Computed values

With PET-OMat-S (machine-learned potential), we obtain for Zn6SSe5 (P3m1) a unit cell volume of 276.7 Å³ and a number of atoms in the cell of 12. Calculations on In2Sn3Si2 (P1) with r2SCAN meta-GGA yield a unit cell volume (77 atoms) of 2214 Å³. With DFT (PBE), we obtain for LuPaIr2 (Amm2) a unit cell volume (8 atoms) of 166.2 Å³. With r2SCAN meta-GGA, we obtain for La2Te4SO14 (P-1) a unit cell volume (42 atoms) of 659.4 Å³ and a volume per atom of 15.70 Å³. With DFT (PBEsol), we obtain for SnCGeSi5 (Pmm2) a unit cell volume of 151.2 Å³, a number of formula units Z of 1 and a volume per atom of 18.90 Å³. Calculations on Pd12Pt3Cu (P4/mmm) with r2SCAN meta-GGA yield a unit cell volume of 237.0 Å³ and a number of formula units Z of 1. With DFT (PBE), we obtain for InBNP (R3m) a unit cell volume (hexagonal axes, 12 atoms) of 169.9 Å³ and a volume per atom of 14.15 Å³. Calculations on TiMo2 (P-3m1) with r2SCAN meta-GGA yield a unit cell volume (Z = 3) of 141.0 Å³ and a volume per atom of 15.67 Å³. With DFT (PBEsol), we obtain for RbLuS2 (P63/mmc) a unit cell volume of 201.7 Å³ and a number of formula units Z of 2. With r2SCAN meta-GGA, we obtain for zinc-blende manganese mononitride a unit cell volume (Z = 4) of 75.76 Å³. With AM05, we obtain for MgCd4Se3Te2 (R3m) a unit cell volume (hexagonal axes) of 924.7 Å³ and a number of formula units Z of 3. With r2SCAN meta-GGA, we obtain for YTiSi (I4/mmm) a unit cell volume of 249.1 Å³ and a number of formula units Z of 4. With r2SCAN meta-GGA, we obtain for Rb2AgInCl6 double perovskite (Fm-3m) a unit cell volume of 1127 Å³, a number of formula units Z of 4 and a volume per atom of 28.17 Å³. With PET-OMAD-S+D3(BJ) (machine-learned potential), we obtain for Hg6SeS2Te3 (P31m) a unit cell volume (12 atoms) of 352.3 Å³. With r2SCAN meta-GGA, we obtain for ordered Hf0.5Zr0.5I4 (C2) a unit cell volume (20 atoms) of 877.6 Å³ and a volume per atom of 43.88 Å³. Calculations on Cs2HgS2O6 (R-3m) with DFT (PBEsol) yield a unit cell volume (hexagonal axes) of 585.8 Å³, a number of formula units Z of 3 and a volume per atom of 17.75 Å³. With r2SCAN meta-GGA, we obtain for Lu6WO12 (R-3) a unit cell volume (hexagonal axes, Z = 3) of 727.9 Å³. Calculations on MgCdZnS3 (P3m1) with WC yield a unit cell volume (Z = 1) of 132.5 Å³. Calculations on ordered Hf0.875Zr0.125O2 (P-1) with r2SCAN meta-GGA yield a unit cell volume of 555.4 Å³ and a number of atoms in the cell of 48. Calculations on HfPtSe4 (P2/m) with r2SCAN+D3(BJ) yield a unit cell volume of 140.6 Å³, a number of atoms in the cell of 6 and a volume per atom of 23.43 Å³. Calculations on Pb3GeTe8 (P422) with DFT (PBEsol) yield a unit cell volume (12 atoms) of 370.1 Å³. With r2SCAN+rVV10, we obtain for Bi2HfO4S (P21/c) a unit cell volume of 969.6 Å³ and a number of formula units Z of 8. Calculations on w-boron nitride (P63mc) with revPBE+D3(BJ) yield a unit cell volume of 23.27 Å³ and a number of formula units Z of 2. Calculations on YRhAu2 (I4/mmm) with r2SCAN+SOC yield a unit cell volume of 144.5 Å³ and a number of atoms in the cell of 8. Calculations on Bi2Ge2O7 (C2/m) with MACE-MPA-0 (machine-learned potential) yield a unit cell volume (Z = 2) of 340.4 Å³. With CHGNet 0.3.0 (machine-learned potential), we obtain for DyMn2O6 (P-31m) a unit cell volume of 106.4 Å³, a number of atoms in the cell of 9 and a volume per atom of 11.82 Å³. With HSE06 hybrid DFT, we obtain for Fe6CoSi7 (P4/mmm) a unit cell volume of 140.3 Å³ and a number of atoms in the cell of 14. Calculations on InGaS2 (P-6m2) with PBE+D3 yield a unit cell volume of 195.8 Å³ and a number of formula units Z of 2. Calculations on NiTlS (C2/m) with HSE06 hybrid DFT (remark: doubtful: it relaxed to a cell whose proportions differ from the given one's by over 8%) yield a unit cell volume of 265.0 Å³, a number of atoms in the cell of 12 and a volume per atom of 22.08 Å³. With r2SCAN meta-GGA, we obtain for InAl3PAs3 (R3m) a unit cell volume (hexagonal axes) of 565.8 Å³ and a number of formula units Z of 3. With MACE-MPA-0 (machine-learned potential), we obtain for Ba2LaNbO6 (P4/mmm) a unit cell volume of 171.5 Å³, a number of atoms in the cell of 10 and a volume per atom of 17.15 Å³. With DFT (PBEsol), we obtain for high quartz (silicon(IV) oxide) a unit cell volume (Z = 3) of 124.4 Å³.